DFT results

r²SCAN run on rhombohedral Mg4Pd3Au (space group R-3m) finished: cell volume V (hexagonal axes, 24 atoms) = 387.3 Å³, volume per atom = 16.14 Å³
LDA run on trigonal Hg2ZnTe3 (space group P-3m1) finished: cell volume V (6 atoms) = 151.5 Å³, volume per atom = 25.25 Å³
r²SCAN run on hexagonal gallium(III) sulfide finished: cell volume V (Z = 6) = 659.1 Å³
PBEsol run on monoclinic Pt2Pd2GeSi3 (space group Pm) finished: cell volume V = 120.3 Å³, number of formula units Z = 1